Task: estimate the r2SCAN with HSE06 band edges result for potassium incorporated on the barium sublattice in BaSn(PO4)2 (C2/m) (remark: further charges may be stable).
Answer: 300 K emission peak width (FWHM) for capture of a CBM electron by the 0 charge state 0.84 eV

Q: What does r2SCAN with HSE06 band edges give for a vacancy on the silicon sublattice in β-K2SO4-type Ba2SiO4 (remark: further charges may be stable)?
A: The 300 K emission peak width (FWHM) for capture of a CBM electron by the -3 charge state is 0.60 eV.

Q: What does r2SCAN+rVV10 with HSE06 band edges give for a native selenium interstitial in cadmium zinc selenide (CdZnSe2) (Pmn21)?
A: The 300 K emission peak width (FWHM) for capture of a CBM electron by the +1 charge state is 0.26 eV.

Task: estimate the r2SCAN with HSE06 band edges result for promethium incorporated on the magnesium sublattice in alpha-Mg2V2O7 (on the 4e position, fractional coordinates 0.31, 0.11, 0.18) (remark: further charges may be stable).
Answer: FWHM at 300 K of the luminescence from hole capture by a centre of charge 0 0.46 eV

Q: What does r2SCAN with HSE06 band edges give for chlorine incorporated on the oxygen sublattice in ferroelectric LiTaO3 (R3c) (remark: further charges may be stable)?
A: The FWHM at 300 K of the luminescence from hole capture by a centre of charge 0 is 0.67 eV.

Task: estimate the r2SCAN with HSE06 band edges result for F vacancy in ErMoO4F (P21/c) (remark: further charges may be stable).
Answer: FWHM at 300 K of the luminescence from hole capture by a centre of charge 0 0.75 eV

Q: What does r2SCAN with HSE06 band edges give for a native lutetium interstitial in lutetium aluminum oxide (Lu3AlO6) (Cmc21)?
A: The FWHM at 300 K of the luminescence from hole capture by a centre of charge +1 is 0.69 eV.